{"compound": "Sr3PdIrO6", "space_group": "C2/c", "method": "r2SCAN", "incompressibility [GPa]": 111}
{"compound": "Cs2CaCdF6", "space_group": "Fm-3m", "method": "r2SCAN", "incompressibility [GPa]": 60}
{"compound": "Nb2B", "space_group": "I4/mcm", "method": "r2SCAN", "incompressibility [GPa]": 230}
{"compound": "stillwellite-type PrGeBO5", "space_group": "P31", "method": "r2SCAN", "incompressibility [GPa]": 148}